{"formula": "BNaO8S2", "sg": "P2/c, No. 13", "xc": "r2SCAN", "remark": "without LO-TO splitting", "highest zone-center phonon [cm⁻¹]": 1355}
{"formula": "K2Mn2O12S3", "sg": "P213, No. 198", "xc": "r²SCAN+U", "electron density of states mass [m_e]": 0.54, "effective density of conduction states at 300 K [per cm³]": 1e+19, "distance to the next conduction band of its spin [eV]": 0.29, "hole mass [m_e]": 39, "hole density of states mass [m_e]": 15, "effective density of valence states at 300 K [per cm³]": 1.5e+21}
{"formula": "Hg3SiO2F6", "sg": "P-3m1", "xc": "HSE06", "calculated band gap [eV]": 3.80}
{"formula": "scandium oxide Sc4O5", "sg": "I4/m, No. 87", "xc": "phonons alone in r²SCAN, at 300 K", "mean free path of electrons at 300 K in r2SCAN [nm]": 5.1}
{"formula": "AgCuSe4SnZn", "sg": "I-4, No. 82", "xc": "r2SCAN", "lowest optical phonon at the zone centre (negative if imaginary) [cm⁻¹]": 41.14, "mean lattice thermal conductivity at 300 K [W/(m K)]": 2.446, "lattice thermal conductivity across the c axis at 300 K [W/(m K)]": 2.447, "lattice thermal conductivity along the c axis at 300 K [W/(m K)]": 2.444, "mean lattice thermal conductivity at 300 K with a single isotope of each element [W/(m K)]": 2.460}
{"formula": "MgSe2Te4Zn5", "sg": "P3m1, No. 156", "case": "(0001) plane strained biaxially by -2.4%", "xc": "r2SCAN", "volume [Å³ per atom]": 26.5}
{"formula": "intermetallic La3Co2In4", "sg": "P-6, No. 174", "xc": "r2SCAN", "plasma frequency [eV]": 1.86, "rms Fermi velocity [×10⁵ m/s]": 3.34, "resistivity times mean free path [×10⁻¹⁶ Ω m²]": 52.3, "lowest plasma frequency [eV]": 1.00, "highest plasma frequency [eV]": 2.89, "resistivity times mean free path along best axis [×10⁻¹⁶ Ω m²]": 24.6}
{"formula": "MgNi4Ga8", "sg": "I4/mmm", "xc": "r2SCAN", "states at the Fermi level [per eV per atom]": 0.37}
{"formula": "ordered InAs0.5SbP2.5", "sg": "I-4m2, No. 119", "xc": "HSE06", "density of states within about 0.2 eV of the Fermi level [states/eV per atom]": 0.280}
{"formula": "C8H10N4O2", "sg": "P21/c, No. 14", "xc": "r²SCAN+rVV10", "mean on site force constant (C) [N/m]": 807, "mean on site force constant (H) [N/m]": 251, "mean on site force constant (O) [N/m]": 447, "mean on site force constant (N) [N/m]": 704}
{"formula": "intermetallic RhZn2", "sg": "Pnma, No. 62", "xc": "r2SCAN", "interband ε2 (3 eV)": 9.9, "interband ε2 (5 eV)": 9.5}
{"formula": "K3LaSc2Te6", "sg": "C2/m", "xc": "r²SCAN+rVV10", "field gradient Vzz (La) [×10²¹ V/m²]": 2.44, "field gradient's asymmetry (La)": 0.12, "quadrupole coupling size (La) [MHz]": 12.2, "highest NQR line (La) [MHz]": 2.60, "field gradient Vzz (Sc) [×10²¹ V/m²]": -0.114, "field gradient's asymmetry (Sc)": 0.78}